{"formula": "anapaite (Ca2Fe(PO4)2·4H2O)", "case": "(011)-oriented surface, terminated by CaH over 2 O", "xc": "r2SCAN+U", "change in distance of the outermost Ca atoms from the slab midplane on relaxation [Å]": -0.48, "change in distance of the outermost H atoms from the slab midplane on relaxation [Å]": -0.04}
{"formula": "Ba2YAlSe5", "sg": "P-1, triclinic", "case": "barium vacancy, Wyckoff position 2i (0.13, 0.48, 0.29)", "xc": "r2SCAN+rVV10 with HSE06 band edges", "remark": "further charges may be stable", "ZPL position for electron capture by a center of charge -1 [eV]": 1.70, "Franck-Condon shift dFC for capture of an electron by a center of charge -1 [eV]": 0.56, "⟨ħω⟩ (e⁻ capture, initial q = -1) [meV]": 24, "lower bound on the Huang–Rhys factor S for electron capture in charge state -1": 23.2, "classical barrier for nonradiative electron capture in the -1 charge state [eV]": 0.58, "photoluminescence peak energy for radiative recombination of a conduction-band electron with the defect in charge state -1 [eV]": 1.14}
{"formula": "Rb2IBr8", "sg": "P-1", "xc": "r2SCAN+rVV10", "energy offset ΔE to the next same-spin valence band [eV]": 0.10}
{"formula": "2H-NbSe2", "case": "dilute boron substitutional on selenium", "xc": "r2SCAN+rVV10", "ΔH_soln (at solute saturation) [eV]": 2.90, "misfit volume ΔV [Å³ per solute atom]": 0.0}
{"formula": "Mg4Al6OS12", "sg": "I-43m, cubic", "xc": "r2SCAN", "calculated VBM–CBM gap [eV]": 2.21}
{"formula": "Mn2Ni9Sn", "sg": "P4/mmm, tetragonal", "xc": "r2SCAN", "maximum ρλ over the transport axes [×10⁻¹⁶ Ω m²]": 14.0, "current spin polarisation P [%]": 64}
{"formula": "Rb2PdSe2", "sg": "Immm, orthorhombic", "case": "temperature: 300 K", "xc": "r2SCAN+rVV10", "κL [W m-1 K-1]": 2.5, "κ_lat without phonon-isotope scattering [W m-1 K-1]": 2.5, "lattice thermal conductivity κL for 100 nm grains [W m-1 K-1]": 1.8, "thermal diffusivity due to phonons [mm²/s]": 1.8, "CV [MJ/(m³ K)]": 1.39, "heat-capacity-weighted anharmonic linewidth (% of frequency)": 2.0}
{"formula": "Hf3In", "sg": "Pm-3m, cubic", "xc": "r2SCAN", "imaginary dielectric function ε2 (interband only) at 3 eV": 13, "imaginary dielectric function ε2 (interband only) at 5 eV": 7.7}
{"formula": "(010) TaNbMoP3 surface", "sg": "Cm, monoclinic", "case": "d_slab = 6.5 Å", "xc": "PBEsol", "density of electronic states g(E) within roughly 0.2 eV on either side of the Fermi level [states/eV per atom]": 0.744}
{"formula": "Ba3CoSn2O9", "sg": "P-3m1, trigonal", "xc": "r2SCAN+U", "in-plane (ab) hole effective mass [m0]": 1.9, "hole effective mass along [001] [m0]": 2.5}
{"formula": "AgBe2AlTe4", "sg": "I-4", "xc": "r2SCAN+rVV10", "K0 [GPa]": 56}
{"formula": "Zr2TaTe6", "sg": "C2/m, monoclinic", "xc": "r2SCAN+D4", "K0 [GPa]": 27}